Calculated properties

At the MEAM (force field) level, CoFe intermetallic (P-6m2, hexagonal) shows a conventional cell volume of 22.86 Å³ and a number of formula units Z of 1. At the SevenNet-l3i5 (machine-learned potential) level, Cs2PtCl3I3 (R3m, rhombohedral) shows a cell volume V (hexagonal axes) of 1070 Å³ and a number of formula units Z of 3. According to r2SCAN, LiCeMgHg intermetallic (P4/nmm, tetragonal) has a cell volume V (Z = 2) of 194.6 Å³. According to r2SCAN0, FrScO2 (I-42d) has a volume of the unit cell of 340.1 Å³ and a number of formula units Z of 4. At the SOGGA level, CaCuBi (F-43m) shows a unit cell volume of 282.0 Å³ and a number of formula units Z of 4. According to r2SCAN, the thorium technetium boride ThTcB4 (Cmmm, orthorhombic) has a unit cell volume (24 atoms) of 266.9 Å³ and a volume per atom of 11.12 Å³. At the PBEsol level, MnPt6Zn (P4/mmm) shows a unit-cell volume of 115.8 Å³ and a number of formula units Z of 1. At the PET-MAD-S 1.6 (machine-learned potential) level, chalcopyrite CuGaS2 (I-42d) shows a cell volume (Z = 4) of 298.3 Å³ and a volume per atom of 18.64 Å³. At the r2SCAN level, YNi2GeP (I4mm, tetragonal) shows a cell volume V of 148.7 Å³ and a number of atoms in the cell of 10. At the r2SCAN level, tetragonal SiS2 (I-42d) shows a volume of the conventional unit cell of 267.4 Å³ and a number of atoms in the cell of 12. According to LDA+U, ordered Ba0.5Sr0.5MnO3 (P-6m2, hexagonal) (remark: not the ground state) has a cell volume of 126.1 Å³, a number of atoms in the cell of 10 and a volume per atom of 12.61 Å³. At the PET-OMat-S (machine-learned potential) level, the hafnium tin oxide HfSn3O8 (P2/m, monoclinic) shows a cell volume of 151.9 Å³ and a number of formula units Z of 1. At the r2SCAN+rVV10 level, CuAu-I ordered InGaAs2 (P-4m2) shows a volume of the unit cell of 100.9 Å³ and a number of formula units Z of 1. According to r2SCAN, Hf3Mn2Ga6 (Pmmn) has a unit-cell volume (22 atoms) of 363.0 Å³. According to PBE, the zinc cadmium oxide ZnCdO2 (P4/mmm, tetragonal) has a volume of the conventional unit cell of 48.77 Å³ and a number of formula units Z of 1. According to r2SCANh, dimolybdenum trioxide (Mo2O3) (R-3c, rhombohedral) has a cell volume (hexagonal axes, 30 atoms) of 321.0 Å³.